CuMoTi (space group P4/nmm), (101) surface plane, top layer MoCu, then Ti by DFT-r2SCAN → outer atoms move out from slab middle (Cu) -0.14 Å, outer atoms move out from slab middle (Mo) -0.19 Å
Al2CaSr2Ge2 (space group Immm) by DFT-r2SCAN → bulk modulus 45 GPa
cubic RbMnF3(100)/monoclinic Ga2O3(100) interface by r²SCAN+rVV10 → work of separation 1.24 J/m², shortest distance across 2.05 Å, interface dipole -0.745 eV
Rh2CoMn3As3 (space group Amm2) by r²SCAN + spin-orbit coupling → orbital moments (spins along b, Co) 0.041 μB, orbital moments (spins along b, Rh) 0.007 μB
Rh9La2Ca (space group R-3m) by DFT-r2SCAN → plasma frequency 3.54 eV, rms Fermi velocity 2.89 ×10⁵ m/s, resistivity times mean free path 12.6 ×10⁻¹⁶ Ω m², lowest plasma frequency 2.76 eV, highest plasma frequency 3.88 eV, resistivity times mean free path along best axis 11.2 ×10⁻¹⁶ Ω m²
TiSc2FeO6 (space group P1) by r²SCAN+U → largest spin moment within a sphere 3.38 μB
BiKTeO6 (space group P312) by r²SCAN + spin-orbit coupling → valence spin splitting 7 meV, conduction spin splitting 0.00 meV
GaSc3O6 (space group R-3) by DFT-r2SCAN → elastic constant (C11) 323 GPa, elastic constant (C12) 118 GPa, elastic constant (C13) 141 GPa, elastic constant (C33) 264 GPa, elastic constant (C44) 83.7 GPa, elastic constant (C14) -8.6 GPa
AlTi (space group I4_1/amd) by DFT-r2SCAN → volume 16.2 Å³/atom
Sn3Y5 (space group P6_3/mcm) by DFT-r2SCAN → hydrostatic bulk modulus 64.6 GPa
PdLu2O4 (space group Cmce) by r²SCAN shifted to the HSE06 gap → calculated onset above band gap 0.75 eV, onset of direct absorption at 10 per μm 2.90 eV, direct absorption at 589 nm 0.00 per μm, efficiency of an ideal solar cell 0.5 μm thick by direct absorption 4.9 %
ZrSiO4 (space group I4_1/amd), vacancy-La pair (VO–LaZr) by PBE0 → binding energy (positive if they attract) (La_Zr(0) + v_O(+2) → La_Zr–v_O(+2)) 0.84 eV, binding energy (positive if they attract) (La_Zr(-1) + v_O(+2) → La_Zr–v_O(+1)) 1.19 eV, binding energy (positive if they attract) (La_Zr(-1) + v_O(0) → La_Zr–v_O(-1)) 0.55 eV, binding energy (positive if they attract) (La_Zr(-1) + v_O(-1) → La_Zr–v_O(-2)) 0.19 eV
Li2C5O5·2H2O (space group C2/c) by r²SCAN+rVV10 → elastic constant (C11) 72.5 GPa, elastic constant (C12) 37.0 GPa, elastic constant (C13) 16.5 GPa, elastic constant (C22) 109 GPa, elastic constant (C23) 16.3 GPa, elastic constant (C33) 28.9 GPa
Ga3PdSr4 (space group Pmm2) by DFT-r2SCAN → field gradient Vzz (Pd) -7.46 ×10²¹ V/m², field gradient's asymmetry (Pd) 0.29, quadrupole coupling size (Pd) 119 MHz, highest NQR line (Pd) 35.1 MHz
Zn2Si2AsP3 (space group C2) by DFT-HSE06 → electronic permittivity 9.21, refractive index 3.03, birefringence 0.019, reflectance below the gap 0.254, electronic polarisability 27.3 Å³ per formula unit
hexagonal MoSe2(0001) covered by cubic BeSe(110), lattice match 2 by r²SCAN+rVV10 with HSE06 band edges → valence offset (film less substrate) -1.10 eV, conduction offset (film less substrate) 0.835 eV
Ni2I3Cl (space group C2/m) by r²SCAN+U+rVV10 → energy above hull 31 meV/atom, density 5.19 g/cm³, formation energy with spin-orbit coupling -0.428 eV/atom
Pt5AuZn4 (space group P4/mmm) by DFT-r2SCAN → states at Fermi level with spin-orbit coupling 0.27 per eV per atom
CuAu-I ordered InGaAs2 (space group P-4m2), C on As's site next to Te on As's site, an ordered alloy by DFT-HSE06 → binding energy (positive if they attract) (Fermi level at the valence band's top) 0.38 eV, binding energy (positive if they attract) (Fermi level at mid-gap) 0.38 eV, binding energy (positive if they attract) (Fermi level at the conduction band's bottom) 0.38 eV, binding energy (positive if they attract) (between neutral defects) 1.00 eV
CsScH2P2O8 (space group P21/c), +4.5% uniaxial strain along [100] by DFT-r2SCAN → energy relative to the unstrained cell 7.304 meV/atom, uniaxial stress, positive in tension 4.143 GPa
SnEu2LaN (space group P4/mmm) by r²SCAN+rVV10 → unscreened plasma energy of free electrons 0.91 eV, least unscreened plasma energy over polarisations 0.78 eV, lowest plasmon 11.36 eV, sunlight absorbed by an opaque piece 58 %, daylight through a 10 nm film 36 %, width of hyperbolic range 0.00 eV
Sn4Cu9Sr (space group I4/mcm), (001) surface plane, top layer half a plane of Sr, then 2 Cu by DFT-r2SCAN → surface energy 0.86 J/m2
monoclinic XeF4(10-2)/orthorhombic CaZrO3(001) interface by r²SCAN+rVV10 → work of separation 1.42 J/m², shortest distance across 1.91 Å, interface dipole 0.968 eV
Al2CS (space group R-3m) by derived from r²SCAN and from diffusion Monte Carlo on cohesion (with LDA's fixed nodes) → cohesive energy per volume by diffusion Monte Carlo 0.324 eV/Å³
Ba2Nb2O7 (space group Cmc21), at 600 K by DFT-r2SCAN → frequency below which heat is carried (50%) 89 cm-1, frequency below which heat is carried (90%) 365 cm-1
Re2PuSr3N8 (space group P-3m1) by DFT-HSE06 → calculated band gap 2.13 eV
C32H28Co3N6O10 (space group P-1) by r²SCAN+rVV10 → nearest neighbours (Co–O) 1.88 Å
ZnCaGe2O6 (space group C2/c) by DFT-r2SCAN → mean Bader charge (Ca) 1.62 e, mean Bader charge (Zn) 1.34 e, mean Bader charge (Ge) 2.50 e, mean Bader charge (O) -1.33 e
Cu2HfTe3 (space group C2/m) by r²SCAN shifted to the HSE06 gap → refractive index at 589 nm (along b) 3.67, refractive index at 589 nm (at 47° from a) 3.77, refractive index at 589 nm (at 38° from c) 4.49
AgBS2 (space group R3c) by r²SCAN+rVV10 → magnetic moment 0.00 μB/atom
amorphous Zr0.86Hf0.14O2 by r²SCAN+rVV10 (remark: a learned potential made the glass) → Cahill-Pohl minimum thermal conductivity at 300 K 1.1 W/(m K), Cahill-Pohl minimum thermal conductivity at high temperature 1.2 W/(m K), longitudinal speed of sound 5.73 km/s, transverse speed of sound 2.99 km/s
AuAgSe4 (space group P2/c), at 300 K by DFT-r2SCAN → frequency below which heat is carried in 100 nm grains (50%) 30 cm-1, frequency below which heat is carried in 100 nm grains (90%) 79 cm-1